First-principles data

hafnium vanadium nitride HfV2N [Cmmm] by PBEsol+DMFT => electronic heat capacity coefficient γ 13.788 mJ/(mol K²)
Pd-Au-Zn compound Pd3AuZn4 [P4/mmm] by DFT (r2SCAN) => energy above hull 8 meV/atom, cohesive energy 3.20 eV/atom, states at Fermi level 0.26 per eV per atom, unenhanced Sommerfeld coefficient 4.96 mJ/(mol K²), density 11.24 g/cm³, formation energy with spin-orbit coupling -0.497 eV/atom
RhSbTe [P213] by DFT (r2SCAN) => vibrational entropy (50 K) 8.7 J/(mol K), vibrational entropy (100 K) 33.3 J/(mol K), vibrational entropy (200 K) 74.7 J/(mol K), vibrational entropy (298 K) 102.3 J/(mol K), vibrational entropy (600 K) 153.3 J/(mol K), vibrational entropy (1000 K) 191.1 J/(mol K)
Hf3Ir2CuAl3 [P-62m] by DFT (r2SCAN) => energy above hull 11 meV/atom, cohesive energy 6.15 eV/atom, states at Fermi level 0.22 per eV per atom, unenhanced Sommerfeld coefficient 4.68 mJ/(mol K²), density 11.76 g/cm³, formation energy with spin-orbit coupling -0.824 eV/atom
Ti-Cu-Zn compound Ti3CuZn12 [P4/mmm] by DFT (r2SCAN) => energy above hull 13 meV/atom, cohesive energy 2.41 eV/atom, states at Fermi level 0.43 per eV per atom, unenhanced Sommerfeld coefficient 16.2 mJ/(mol K²), density 7.24 g/cm³
half-Heusler TiPtSn by DFT (r2SCAN) => mean linear thermal expansion coefficient at 300 K 7.149 10⁻⁶/K, mean Grüneisen parameter at 300 K 1.656, heat capacity at constant pressure at 300 K 71.07 J/(mol K), entropy at 298.15 K 98.79 J/(mol K)
Ca-Mg-Ga compound Ca3Mg4Ga4 [Immm] by DFT (r2SCAN) => energy above hull 18 meV/atom, cohesive energy 2.59 eV/atom, states at Fermi level 0.56 per eV per atom, unenhanced Sommerfeld coefficient 14.4 mJ/(mol K²), density 3.19 g/cm³
Ti-Co-Cu compound Ti5Co4Cu [P4/mmm] by DFT (r2SCAN) => energy above hull 22 meV/atom, cohesive energy 4.95 eV/atom, states at Fermi level 0.61 per eV per atom, unenhanced Sommerfeld coefficient 14.5 mJ/(mol K²), density 6.60 g/cm³
Ti3Sn [Cmcm] by DFT (r2SCAN) => specific heat at 300 K 0.370 J/(g K), electrons part of heat capacity 2.4 J/(mol K)
Co-Cu compound CoCu2 [P-3m1] by PBEsol+DMFT => electronic heat capacity coefficient γ 26.382 mJ/(mol K²)
CrGeVO6 [P42nm] by r²SCAN+U => isochoric heat capacity (50 K) 10.8 J/(mol K), isochoric heat capacity (100 K) 45.0 J/(mol K), isochoric heat capacity (200 K) 116.1 J/(mol K), isochoric heat capacity (298 K) 158.4 J/(mol K), isochoric heat capacity (600 K) 203.4 J/(mol K), isochoric heat capacity (1000 K) 216.9 J/(mol K)
calcium yttrium magnesium oxide CaY2MgO [P4/mmm] by DFT (r2SCAN) => energy above hull 87 meV/atom, cohesive energy 4.22 eV/atom, states at Fermi level 0.79 per eV per atom, unenhanced Sommerfeld coefficient 9.25 mJ/(mol K²), density 3.70 g/cm³
copper cadmium zinc telluride Cu3CdZn2Te6 [P3m1] by PBEsol+DMFT => electronic heat capacity coefficient γ 14.60 mJ/(mol K²)
Y3Mg3PtCu2 [P-62m] by DFT (r2SCAN) => energy above hull 26 meV/atom, cohesive energy 3.89 eV/atom, states at Fermi level 0.96 per eV per atom, unenhanced Sommerfeld coefficient 20.25 mJ/(mol K²), density 5.70 g/cm³, formation energy with spin-orbit coupling -0.445 eV/atom
zinc indium oxide ZnIn5O8 [F-43m] by a learned potential, quasi-harmonic to first order, at constant pressure, without any electrons' part, on a structure that the potential relaxed and DFT didn't => heat capacity at constant pressure at 300 K by a learned potential 288 J/(mol K)
Nb-Pt compound NbPt2 [Immm] by PBEsol+DMFT => electronic heat capacity coefficient γ 3.882 mJ/(mol K²)
Mo-Rh-Co compound Mo3Rh2Co [P-6m2], P = 2 GPa by PBEsol+DMFT => electronic heat capacity coefficient γ 21.192 mJ/(mol K²)
Y-Sc-Ru-Ag compound YScRuAg [P4mm] by DFT (r2SCAN) => energy above hull 17 meV/atom, cohesive energy 4.78 eV/atom, states at Fermi level 0.53 per eV per atom, unenhanced Sommerfeld coefficient 4.96 mJ/(mol K²), density 7.15 g/cm³
manganese tantalum sulfide MnTa2S6 [C2/m] by PBEsol+DMFT => electronic heat capacity coefficient γ 24.201 mJ/(mol K²)
Hf-V compound HfV2 [I4122] by DFT (r2SCAN) => energy above hull 29 meV/atom, cohesive energy 5.21 eV/atom, states at Fermi level 1.24 per eV per atom, unenhanced Sommerfeld coefficient 8.76 mJ/(mol K²), density 9.26 g/cm³, formation energy with spin-orbit coupling 0.024 eV/atom; vs observed: HfV2 (Laves C15, Fd-3m): density 9.3 g/cm³; HfV2 (Laves phase, Fd-3m): Sommerfeld coefficient 65.1 mJ/(mol K²)
Sn-substituted Pt8Al21 (13 of 42 Al sites) by DFT (r2SCAN) (remark: it fails the test of stability) => volume change on forming from the elements 1.32 %, heat of formation -0.5908 eV/atom, energy above competing phases 0.1889 eV/atom
CuScOS [P4/nmm] by DFT (r2SCAN) => isochoric heat capacity (50 K) 21.6 J/(mol K), isochoric heat capacity (100 K) 46.4 J/(mol K), isochoric heat capacity (200 K) 74.0 J/(mol K), isochoric heat capacity (298 K) 85.2 J/(mol K), isochoric heat capacity (600 K) 95.6 J/(mol K), isochoric heat capacity (1000 K) 98.4 J/(mol K)
niobium cobalt arsenide Nb2Co12As7 [P-6] by DFT (r2SCAN) => energy above hull 79 meV/atom, cohesive energy 4.44 eV/atom, states at Fermi level 0.39 per eV per atom, unenhanced Sommerfeld coefficient 19.1 mJ/(mol K²), density 8.93 g/cm³
amorphous Ti62N26Zn12 by DFT (r2SCAN) (remark: a learned potential made the glass; some cells are partly ordered) => states at Fermi level 0.67 per eV per atom, bare Sommerfeld coefficient 1.9 ×10⁻⁴ k_B/K per atom